First-principles data

Compound, Symmetry, Functional, Remark, Result
BaSeS2, C2/c, r2SCAN+rVV10, -, energy above the hull (EAH) 90 meV/atom; E_coh 3.99 eV/atom; density ρ 4.20 g/cm3
Cs3RbCr2Br9, P-3m1, r2SCAN+U+rVV10, -, energy above the hull (EAH) 59 meV/atom; density ρ 4.18 g/cm3
CsSrTiF6, Imma, r2SCAN+U, -, energy above the hull (EAH) 41 meV/atom; density ρ 3.92 g/cm3
Sn3Te2Cl2, C2/m, r2SCAN+rVV10, -, energy above the hull (EAH) 56 meV/atom; E_coh 3.20 eV/atom; density ρ 5.19 g/cm3; energy of formation including the spin-orbit interaction -0.618 eV/atom
Ca2CeThAs4, P2/m, r2SCAN+rVV10, -, energy above the hull (EAH) 1 meV/atom; E_coh 4.97 eV/atom; density ρ 5.83 g/cm3; energy of formation including the spin-orbit interaction -1.557 eV/atom
RaMnI4, I41/amd, r2SCAN+U+rVV10, -, energy above the hull (EAH) 89 meV/atom; density ρ 4.41 g/cm3; energy of formation including the spin-orbit interaction -1.349 eV/atom
VTe, P4/nmm, r2SCAN+rVV10, -, energy above the hull (EAH) 307 meV/atom; E_coh 4.05 eV/atom; density ρ 5.83 g/cm3; energy of formation including the spin-orbit interaction -0.319 eV/atom
SbClF10, Pbcm, r2SCAN+rVV10, -, energy above the hull (EAH) 0.0 meV/atom; E_coh 2.68 eV/atom; density ρ 3.37 g/cm3; energy of formation including the spin-orbit interaction -1.594 eV/atom
RbHoSiSe4, P2_1/m, r2SCAN+rVV10, 4f levels left out, energy above the hull (EAH) 0.0 meV/atom; density ρ 5.02 g/cm3
NaFe2Br8, P-1, r2SCAN+U+rVV10, -, energy above the hull (EAH) 90 meV/atom; density ρ 3.68 g/cm3
BaV10O15, Cmce, r2SCAN+U, -, energy above the hull (EAH) 0.0 meV/atom; density ρ 5.24 g/cm3
YFeCrO5, P2_1/c, r2SCAN+U, -, energy above the hull (EAH) 10 meV/atom; density ρ 5.15 g/cm3
Ba6PdAg2, P21/c, r²SCAN, -, energy above the hull (EAH) 14 meV/atom; E_coh 2.71 eV/atom; density ρ 4.61 g/cm3
TlAg2OsCl8, P-1, r2SCAN+rVV10, -, energy above the hull (EAH) 49 meV/atom; E_coh 3.07 eV/atom; density ρ 5.11 g/cm3; energy of formation including the spin-orbit interaction -0.741 eV/atom
Ba4InReO8, Cmmm, r²SCAN, -, energy above the hull (EAH) 0.0 meV/atom; E_coh 5.46 eV/atom; density ρ 7.08 g/cm3; energy of formation including the spin-orbit interaction -2.543 eV/atom
Sr5Cu2, C2/c, r²SCAN, -, energy above the hull (EAH) 66 meV/atom; E_coh 2.37 eV/atom; density ρ 3.43 g/cm3
Hg(HF2)2, Fddd, r²SCAN, -, energy above the hull (EAH) 0.0 meV/atom; E_coh 2.87 eV/atom; density ρ 6.05 g/cm3; energy of formation including the spin-orbit interaction -1.624 eV/atom
Rb3CaCd2F9, P-3m1, r²SCAN, -, energy above the hull (EAH) 0.0 meV/atom; E_coh 4.01 eV/atom; density ρ 4.42 g/cm3
LuBiO4, C2/c, r²SCAN, -, energy above the hull (EAH) 0.0 meV/atom; E_coh 5.17 eV/atom; density ρ 9.75 g/cm3; energy of formation including the spin-orbit interaction -2.099 eV/atom
C7H12N2O3, P-1, r2SCAN+rVV10, -, energy above the hull (EAH) 149 meV/atom; E_coh 4.55 eV/atom; density ρ 1.44 g/cm3
C11H17ClO2, P-1, r2SCAN+rVV10, -, energy above the hull (EAH) 142 meV/atom; E_coh 4.49 eV/atom; density ρ 1.39 g/cm3
SrAu2Se2, I4_1/amd, r2SCAN+rVV10, -, energy above the hull (EAH) 64 meV/atom; E_coh 3.92 eV/atom; density ρ 8.13 g/cm3; energy of formation including the spin-orbit interaction -0.905 eV/atom
MgHg2Br6, C2/m, r2SCAN+rVV10, -, energy above the hull (EAH) 45 meV/atom; E_coh 2.24 eV/atom; density ρ 5.54 g/cm3; energy of formation including the spin-orbit interaction -0.882 eV/atom
Rb2RuBr6, Fm-3m, r2SCAN+rVV10, -, energy above the hull (EAH) 0.0 meV/atom; E_coh 3.08 eV/atom; density ρ 4.53 g/cm3